Calculated properties

HSE06+SOC gives conduction electrons in Cd2HgSSe2 (space group Cmc21, No. 36) a 600 K Seebeck coefficient when doped to 1e+18 carriers per cubic centimeter of -296 uV/K and a 600 K Seebeck coefficient when doped to 1e+19 carriers per cubic centimeter of -126 uV/K. r²SCAN+rVV10 predicts that ClCs4I3 (space group Cmmm, No. 65) has a formation energy per atom of -1.88 eV atom⁻¹. r2SCAN predicts that Ge3Rh4SnY2 (space group P-4m2, No. 115) has a L* (CIELAB colour) of 76, an a* value of 3, a yellowness (b*) of 8 and a C* (CIELAB color) of 9. r²SCAN+D4 gives fluorite CdF2 (space group Fm-3m) a νTO(Γ) of 229 cm-1. In the lab, CdF2 (Fm-3m) shows a zone-centre TO phonon of 204 cm⁻¹ (fluorite, F1u mode, infrared). SCAN+rVV10 predicts that Ge3SeSn2Te4 (space group R3m, No. 160) (remark: doubtful: it includes the strain energy of another functional's geometry) has a formation energy per atom of -0.14 eV atom⁻¹. r2SCAN predicts that Au2La3Sn4 (space group C2/m, No. 12) has a θD from the mean sound velocity of 215.2 K. r2SCAN predicts that CePr3Pm2N6 (space group C2/m) has an interband contribution to ε2 at 3 eV of 6.0 and an interband contribution to ε2 at 5 eV of 3.3. r2SCAN gives Co2PdPt8 (space group C2/m, No. 12) a cobalt site moment of 2.29 μB and a palladium site moment of 0.17 μB. HSE06+BSE predicts that HfO8Zr3 (space group I-42m, No. 121) (+1.5% equibiaxial strain in (100), other strain components zero) has a binding energy E_bind of the lowest momentum-direct exciton of 0.409 eV, a lowest bright exciton energy of 5.309 eV, an E_onset (α = 10 μm⁻¹) of 5.174 eV, an optical reflectivity at a wavelength of 589 nm of 15.55 % and a refractive index at 589 nm of 2.302. r²SCAN+rVV10 gives Ba3Bi4Sc2 (space group C2/m, No. 12) an E above hull of 55 meV/atom, a cohesive energy (E_coh) of 3.81 eV atom⁻¹, a ρ of 6.37 g/cc and a ΔHf (incl. SOC) of -0.987 eV atom⁻¹. r²SCANh predicts that Mg2Te3Zn (space group Cc, No. 9) has a volume of 31.9 A^3/atom. r²SCAN+U and HSE06 gives BaMnO8Se2 (space group R-3, No. 148) a high-frequency relative permittivity of 3.00, an ionic part of the relative permittivity of 5.89, a refractive index n of 1.73, a n_max − n_min of 0.041, a reflectivity below the band gap of 0.072 and an αe of 16.3 Å³ per formula unit. r²SCAN+rVV10 gives AlGeSiTe3Zr3 (space group Pmn21, No. 31) a ρ of 6.74 g/cc, a decomposition energy ΔEd (compound minus competing phases) of 41 meV/atom, a cohesive energy (E_coh) of 5.09 eV atom⁻¹ and a density of states at the Fermi level of 0.30 per eV per atom. r2SCAN gives Ni2PdSc3Sn3 (space group P-62m, No. 189) an optical reflectivity R at 450 nm of 50 %, an optical reflectivity R at 550 nm of 52 %, an optical reflectivity R at 633 nm of 52 % and an optical reflectivity R at 650 nm of 52 %. r²SCAN+rVV10 predicts that Ir(111) on ZnO(11−20) (wurtzite structure) (remark: this method failed a lab check: a work of adhesion's change between two substrates) has a work of separation W_sep of 1.61 J m-2, an adhesion work (no more than twice the surface energy of the metal) of 1.61 J m-2 and a contact angle θ of 117 °. HSE06+SOC gives hole carriers in F6SnZr (space group P2/c, No. 13) a highest power factor normalised by the relaxation time at 300 K of 7.1 ×10¹⁰ W/(m K² s), a highest power factor normalised by the relaxation time at 600 K of 17 ×10¹⁰ W/(m K² s) and a highest power factor normalised by the relaxation time at 900 K of 22 ×10¹⁰ W/(m K² s). r²SCAN+U gives CaMn2O14P4 (space group P1, No. 1) a Vzz(Ca) of -1.07 ×10²¹ V/m², a η of the EFG at Ca of 0.05, a size of the Ca NMR quadrupolar coupling CQ of 1.06 MHz and a highest Ca NQR frequency of 0.227 MHz. r²SCAN+rVV10 gives Ce2PaRb2Se6 (space group C2/m, No. 12) a mean atoms-in-molecules (AIM) charge on Rb of 0.81 e, a mean atoms-in-molecules (AIM) charge on Ce of 1.81 e, a mean atoms-in-molecules (AIM) charge on Pa of 2.12 e and a mean atoms-in-molecules (AIM) charge on Se of -1.23 e. r²SCAN+rVV10 predicts that Br6CsIn2La (space group R3, No. 146) has a computed minimum direct band gap of 3.17 eV. EV93 predicts that CdMgS3Sn (space group P3m1, No. 156) has a harmonic mean of the directional hole effective masses of 0.621 m₀. HSE06 gives GeO8Zr3 (space group I-42m, No. 121) (under +3.6% shear between [001] and [110]) a computed band-gap energy of 5.78 eV. r2SCAN predicts that τ-boride B6Ni21Sn2 has a partial DOS of Ni 3d states at EF per eV and Ni atom of 0.62, a partial DOS of Sn 5s states at EF per eV and Sn atom of 0.051, a partial DOS of Sn 5p states at EF per eV and Sn atom of 0.24 and a partial DOS of B 2p states at EF per eV and B atom of 0.19. r²SCAN+rVV10 predicts that magnesium(10-10) (P63/mmc) on top of molybdenum digermanide (001) (Pnma) has a work of separation W_sep of 2.17 J m-2, a shortest film–substrate distance of 2.62 Å and a Φ(Mg) − Φ(MoGe2) of -0.627 eV. r2SCAN predicts that orthorhombic GaO5ScSr2 has an rms atomic displacement of strontium per Cartesian direction at 0 K of 0.041 Å, an rms atomic displacement of scandium per Cartesian direction at 0 K of 0.040 Å, an rms atomic displacement of gallium per Cartesian direction at 0 K of 0.037 Å and an rms atomic displacement of oxygen per Cartesian direction at 0 K of 0.060 Å. r2SCAN gives Ba2Cu2O5 (space group Pna21, No. 33) (remark: signs depend on the cell's orientation) an ionic contribution to the Pockels coefficient r33 of 0.82 pm/V, an ionic contribution to the Pockels coefficient r23 of 0.22 pm/V, an ionic contribution to the Pockels coefficient r42 of 0.15 pm/V, an ionic contribution to the Pockels coefficient r51 of -0.21 pm/V and an ionic contribution to the Pockels coefficient r13 of 0.14 pm/V. HSE06 gives Al on Hf's site next to Sr on Hf's site in monoclinic HfO2 (space group P21/c) (remark: the host may rearrange around Al_Hf–Sr_Hf(+1); a lower state of Al_Hf–Sr_Hf(+1) may be missing; the host may rearrange around Sr_Hf(+1)) a binding energy of the complex (positive means attraction) for (Al_Hf–Sr_Hf)^+1 from Al_Hf^0 + Sr_Hf^+1 of 1.30 eV. r2SCAN gives TlIO3 (thallium iodate) (space group R3m, No. 160) a splitting of the top two valence bands of 0.70 eV. band alignment in G0W0 (on r²SCAN's bands) predicts that the (201) surface of AlB3O6 (aluminium metaborate) (space group C2/m, No. 12) (remark: the crystal distorts in a learned potential) has a G0W0 ionization potential of the most stable surface of 9.99 eV and a G0W0 electron affinity of the most stable surface of 1.13 eV. revPBE predicts that full-Heusler HfRu2Sn has a volume of 17.0 A^3/atom. r2SCAN predicts that CuLi4O6Os (space group C2, No. 5) has an effective DOS Nv (T = 300 K) of 2.6e+20 cm⁻³, a separation of the two highest valence bands in the VBM spin channel of 0.08 eV and an energy offset to the valence-band maximum of the other spin channel of 0.70 eV. r2SCAN predicts that Ca2CdP2(130) (space group Cmc21, No. 36) has a surface ionisation energy of 3.69 eV. PBEsol gives As substituting for O in GdVO4 (space group I41/amd) (1 in 24) a substitution energy of 7.05 eV.